First-principles data

Zn2Pt2SnO8 (#58), temperature: 300 by GGA-PBEsol -> κL along the c axis at 300 K from the phonon BTE with PBEsol 26.29 W/m·K